Crystal	Space group	Method	Result
CuGaBr4	P-42c	DFT (r2SCAN)	cell volume V 349.2 Å³; number of formula units Z 2
AgAlPo2	I-42d	hybrid DFT (HSE06)	unit cell volume 544.6 Å³; number of formula units Z 4
double perovskite barium magnesium rhenium oxide	-	PET-OMat-S (machine-learned potential)	unit cell volume (Z = 4) 547.3 Å³; volume per atom 13.68 Å³
EuIrP	P213	PBE+U	cell volume (Z = 4) 254.3 Å³